With r²SCAN+rVV10 shifted to the HSE06 gap, we obtain for C19H14NOPS (P-1) an absorption threshold for vertical transitions at α = 1 μm⁻¹ of 4.08 eV, a calculated absorption threshold measured from the band-gap energy of 0.02 eV, an absorption threshold for vertical transitions at α = 10 μm⁻¹ of 4.10 eV, an α_direct at λ = 589 nm of 0.00 per μm and an ideal PCE at 0.5 μm absorber thickness (direct transitions only) of 0.0 %.

Calculations on a random mixed crystal of Y0.75Sc0.25Ni4As2 (P42/mnm) with r2SCAN meta-GGA yield a formation energy of -0.64 eV atom⁻¹.